{"formula": "Al1 C1 O1 Y1", "sg": "#186", "case": "at 300 K", "xc": "r2SCAN meta-GGA", "cubic forces at classical thermal displacements percent of harmonic": 14, "four phonon percent of heat carrying phonons scattering": 3, "tunnelling percent of conductivity": 1}